Calculated properties

formula & symmetry & method & result \\
\hline
Ca$_3$CuGa$_3$Si$_2$ & #189 & r2SCAN meta-GGA & Cu 3d orbital occupancy per atom 9.7; E$_F$-referenced center of mass of the occupied Cu 3d partial DOS -3.26 eV; Ga 4s orbital occupancy per atom 1.3; E$_F$-referenced center of mass of the occupied Ga 4s partial DOS -6.34 eV; Ga 4p orbital occupancy per atom 2.5; E$_F$-referenced center of mass of the occupied Ga 4p partial DOS -3.07 eV \\
Ho$_7$Co$_4$InGe$_{12}$ & #83 & r2SCAN meta-GGA & In 5p orbital occupancy per atom 2.1; E$_F$-referenced center of mass of the occupied In 5p partial DOS -3.08 eV; Ge 4s orbital occupancy per atom 1.4; E$_F$-referenced center of mass of the occupied Ge 4s partial DOS -8.87 eV; Ge 4p orbital occupancy per atom 2.8; E$_F$-referenced center of mass of the occupied Ge 4p partial DOS -3.25 eV \\
Sb$_4$Se$_3$ & #166 & r2SCAN+rVV10 & Sb 5s orbital occupancy per atom 1.9; E$_F$-referenced center of mass of the occupied Sb 5s partial DOS -9.12 eV; Sb 5p orbital occupancy per atom 2.8; E$_F$-referenced center of mass of the occupied Sb 5p partial DOS -3.78 eV; Se 4p orbital occupancy per atom 4.4; E$_F$-referenced center of mass of the occupied Se 4p partial DOS -3.63 eV \\
La2Co12Si7 & P-6 & r2SCAN meta-GGA & Si 3p orbital occupancy per atom 3.0; E$_F$-referenced center of mass of the occupied Si 3p partial DOS -3.92 eV \\
Sr$_2$InGaTe$_5$ & #36 & r2SCAN+rVV10 & In 5s orbital occupancy per atom 1.1; indium 5s band centre (filled states only, valence band top at zero) -5.66 eV; In 5p orbital occupancy per atom 1.7; Ga 4s orbital occupancy per atom 1.2; gallium 4s band centre (filled states only, valence band top at zero) -6.76 eV; Ga 4p orbital occupancy per atom 1.9 \\
Ni3Ir13 & Amm2 & r2SCAN meta-GGA & Ni 3d orbital occupancy per atom 8.7; E$_F$-referenced center of mass of the occupied Ni 3d partial DOS -2.12 eV; Ir 5d orbital occupancy per atom 7.8; E$_F$-referenced center of mass of the occupied Ir 5d partial DOS -4.09 eV \\
La$_2$Ni$_2$Ga & #65 & r2SCAN meta-GGA & La 5d orbital occupancy per atom 2.3; E$_F$-referenced center of mass of the occupied La 5d partial DOS -2.21 eV; La 4f orbital occupancy per atom 0.2; E$_F$-referenced center of mass of the occupied La 4f partial DOS -1.47 eV; Ni 3d orbital occupancy per atom 8.9; E$_F$-referenced center of mass of the occupied Ni 3d partial DOS -1.82 eV \\
AuY$_{4}$Te & No. 62 & r2SCAN meta-GGA & Y 4d orbital occupancy per atom 2.1; E$_F$-referenced center of mass of the occupied Y 4d partial DOS -1.70 eV; Au 5d orbital occupancy per atom 9.5; E$_F$-referenced center of mass of the occupied Au 5d partial DOS -5.29 eV; Te 5s orbital occupancy per atom 1.6; E$_F$-referenced center of mass of the occupied Te 5s partial DOS -12.51 eV \\
TaPd$_2$Cu$_2$ & #12 & r2SCAN meta-GGA & Ta 5d orbital occupancy per atom 4.0; E$_F$-referenced center of mass of the occupied Ta 5d partial DOS -3.09 eV; Pd 4d orbital occupancy per atom 9.2; E$_F$-referenced center of mass of the occupied Pd 4d partial DOS -3.70 eV; Cu 3d orbital occupancy per atom 9.7; E$_F$-referenced center of mass of the occupied Cu 3d partial DOS -3.11 eV \\
LaAgSn & #187 & r2SCAN meta-GGA & La 5d orbital occupancy per atom 2.2; E$_F$-referenced center of mass of the occupied La 5d partial DOS -2.14 eV; La 4f orbital occupancy per atom 0.1; E$_F$-referenced center of mass of the occupied La 4f partial DOS -1.63 eV; Ag 4d orbital occupancy per atom 9.7; E$_F$-referenced center of mass of the occupied Ag 4d partial DOS -5.31 eV \\
ScPa$_3$N$_6$ & #36 & r2SCAN meta-GGA & Sc 3d orbital occupancy per atom 1.4; scandium 3d band centre (filled states only, valence band top at zero) -2.26 eV; Pa 6d orbital occupancy per atom 1.9; protactinium 6d band centre (filled states only, valence band top at zero) -3.08 eV; Pa 5f orbital occupancy per atom 1.5; protactinium 5f band centre (filled states only, valence band top at zero) -1.59 eV \\
TiRhIr$_6$ & #225 & r2SCAN meta-GGA & Ti 3d orbital occupancy per atom 2.8; E$_F$-referenced center of mass of the occupied Ti 3d partial DOS -3.02 eV; Rh 4d orbital occupancy per atom 8.1; E$_F$-referenced center of mass of the occupied Rh 4d partial DOS -3.70 eV; Ir 5d orbital occupancy per atom 7.9; E$_F$-referenced center of mass of the occupied Ir 5d partial DOS -3.68 eV \\
YMgRhAu & #216 & r2SCAN meta-GGA & Y 4d orbital occupancy per atom 2.3; E$_F$-referenced center of mass of the occupied Y 4d partial DOS -2.81 eV; Rh 4d orbital occupancy per atom 8.7; E$_F$-referenced center of mass of the occupied Rh 4d partial DOS -1.97 eV; Au 5d orbital occupancy per atom 9.6; E$_F$-referenced center of mass of the occupied Au 5d partial DOS -5.23 eV \\
Hf$_3$Ti$_4$TaN$_8$ & #166 & r2SCAN meta-GGA & N 2p orbital occupancy per atom 4.2; E$_F$-referenced center of mass of the occupied N 2p partial DOS -5.82 eV \\
CaYPtGa & Amm2 & r2SCAN meta-GGA & Ga 4p orbital occupancy per atom 2.7; E$_F$-referenced center of mass of the occupied Ga 4p partial DOS -2.06 eV \\
Ti$_6$CuSb$_2$ & #189 & r2SCAN meta-GGA & Ti 3d orbital occupancy per atom 3.0; E$_F$-referenced center of mass of the occupied Ti 3d partial DOS -1.38 eV; Cu 3d orbital occupancy per atom 9.5; E$_F$-referenced center of mass of the occupied Cu 3d partial DOS -3.98 eV; Sb 5s orbital occupancy per atom 1.5; E$_F$-referenced center of mass of the occupied Sb 5s partial DOS -10.44 eV \\
LiEuTiO$_4$ & #57 & r2SCAN meta-GGA & Eu 5d orbital occupancy per atom 1.2; europium 5d band centre (filled states only, valence band top at zero) -2.94 eV; Eu 4f orbital occupancy per atom 6.2; europium 4f band centre (filled states only, valence band top at zero) -1.25 eV; Ti 3d orbital occupancy per atom 2.0; titanium 3d band centre (filled states only, valence band top at zero) -3.92 eV \\
Sr$_3$Pt$_2$Al$_2$ & #57 & r2SCAN meta-GGA & Pt 5d orbital occupancy per atom 9.3; E$_F$-referenced center of mass of the occupied Pt 5d partial DOS -3.28 eV; Al 3p orbital occupancy per atom 2.7; E$_F$-referenced center of mass of the occupied Al 3p partial DOS -2.01 eV \\
BaMn(PO$_4$)F$_2$ & #14 & r2SCAN+U & Ba 5p orbital occupancy per atom 6.0; barium 5p band centre (filled states only, valence band top at zero) -10.60 eV; Mn 3d orbital occupancy per atom 4.8; manganese 3d band centre (filled states only, valence band top at zero) -3.63 eV; P 3p orbital occupancy per atom 1.0; phosphorus 3p band centre (filled states only, valence band top at zero) -5.40 eV \\
Ti2NiP2 & P63/mmc & r2SCAN meta-GGA & Ti 3d orbital occupancy per atom 3.0; E$_F$-referenced center of mass of the occupied Ti 3d partial DOS -2.67 eV; Ni 3d orbital occupancy per atom 8.8; E$_F$-referenced center of mass of the occupied Ni 3d partial DOS -2.88 eV; P 3p orbital occupancy per atom 3.9; E$_F$-referenced center of mass of the occupied P 3p partial DOS -4.70 eV \\
Ti$_5$Ta$_2$FeCo$_2$ & #127 & r2SCAN meta-GGA & Co 3d orbital occupancy per atom 7.9; E$_F$-referenced center of mass of the occupied Co 3d partial DOS -2.35 eV \\
ZnSbF$_7$ & #74 & r2SCAN meta-GGA & Zn 3d orbital occupancy per atom 9.9; zinc 3d band centre (filled states only, valence band top at zero) -3.10 eV; Sb 5s orbital occupancy per atom 0.6; antimony 5s band centre (filled states only, valence band top at zero) -8.42 eV; Sb 5p orbital occupancy per atom 0.8; antimony 5p band centre (filled states only, valence band top at zero) -5.10 eV \\
SrAg$_2$F$_4$ & #12 & r2SCAN meta-GGA & Ag 4d orbital occupancy per atom 9.9; silver 4d band centre (filled states only, valence band top at zero) -1.27 eV; F 2p orbital occupancy per atom 5.7; fluorine 2p band centre (filled states only, valence band top at zero) -3.44 eV \\
NaTbGeO4 & Pnma & r2SCAN meta-GGA & Tb 5d orbital occupancy per atom 1.2; terbium 5d band centre (filled states only, valence band top at zero) -2.25 eV; Ge 4s orbital occupancy per atom 0.5; germanium 4s band centre (filled states only, valence band top at zero) -6.07 eV; Ge 4p orbital occupancy per atom 1.0; germanium 4p band centre (filled states only, valence band top at zero) -3.29 eV \\
CaCu$_6$Ga$_6$ & #71 & r2SCAN meta-GGA & Cu 3d orbital occupancy per atom 9.7; E$_F$-referenced center of mass of the occupied Cu 3d partial DOS -3.55 eV; Ga 4s orbital occupancy per atom 1.2; E$_F$-referenced center of mass of the occupied Ga 4s partial DOS -6.48 eV; Ga 4p orbital occupancy per atom 2.5; E$_F$-referenced center of mass of the occupied Ga 4p partial DOS -3.77 eV \\
BaNiHfS$_3$ & #63 & r2SCAN meta-GGA & Ba 5p orbital occupancy per atom 6.0; E$_F$-referenced center of mass of the occupied Ba 5p partial DOS -14.01 eV; Ni 3d orbital occupancy per atom 8.9; E$_F$-referenced center of mass of the occupied Ni 3d partial DOS -1.65 eV; Hf 5d orbital occupancy per atom 2.9; S 3p orbital occupancy per atom 4.9 \\
Mn$_3$Ga$_4$ & #12 & r2SCAN meta-GGA & Mn 3d orbital occupancy per atom 5.7; E$_F$-referenced center of mass of the occupied Mn 3d partial DOS -2.66 eV; Ga 4s orbital occupancy per atom 1.2; E$_F$-referenced center of mass of the occupied Ga 4s partial DOS -6.76 eV; Ga 4p orbital occupancy per atom 2.4; E$_F$-referenced center of mass of the occupied Ga 4p partial DOS -3.50 eV \\
ScNb4Te8 & P63/mmc & r2SCAN+rVV10 & Sc 3d orbital occupancy per atom 1.8; E$_F$-referenced center of mass of the occupied Sc 3d partial DOS -2.86 eV; Nb 4d orbital occupancy per atom 4.4; E$_F$-referenced center of mass of the occupied Nb 4d partial DOS -2.27 eV; Te 5s orbital occupancy per atom 1.7; E$_F$-referenced center of mass of the occupied Te 5s partial DOS -11.53 eV \\
LaMg$_9$Zn$_3$ & #12 & r2SCAN meta-GGA & La 5d orbital occupancy per atom 3.4; E$_F$-referenced center of mass of the occupied La 5d partial DOS -1.36 eV; La 4f orbital occupancy per atom 0.1; E$_F$-referenced center of mass of the occupied La 4f partial DOS -0.97 eV; Zn 3d orbital occupancy per atom 10; E$_F$-referenced center of mass of the occupied Zn 3d partial DOS -7.46 eV \\
V$_2$MoAu & #129 & r2SCAN meta-GGA & V 3d orbital occupancy per atom 3.9; E$_F$-referenced center of mass of the occupied V 3d partial DOS -1.66 eV; Mo 4d orbital occupancy per atom 5.4; E$_F$-referenced center of mass of the occupied Mo 4d partial DOS -2.29 eV; Au 5d orbital occupancy per atom 9.6; E$_F$-referenced center of mass of the occupied Au 5d partial DOS -5.07 eV \\
La$_2$Ag$_4$Al$_5$ & #69 & r2SCAN meta-GGA & La 5d orbital occupancy per atom 2.2; E$_F$-referenced center of mass of the occupied La 5d partial DOS -2.39 eV; La 4f orbital occupancy per atom 0.2; E$_F$-referenced center of mass of the occupied La 4f partial DOS -1.78 eV; Ag 4d orbital occupancy per atom 9.7; E$_F$-referenced center of mass of the occupied Ag 4d partial DOS -5.83 eV \\
Sc$_5$Ga$_2$Te & #140 & r2SCAN meta-GGA & Sc 3d orbital occupancy per atom 1.9; E$_F$-referenced center of mass of the occupied Sc 3d partial DOS -1.44 eV; Ga 4s orbital occupancy per atom 1.2; E$_F$-referenced center of mass of the occupied Ga 4s partial DOS -6.48 eV; Ga 4p orbital occupancy per atom 2.8; E$_F$-referenced center of mass of the occupied Ga 4p partial DOS -1.97 eV \\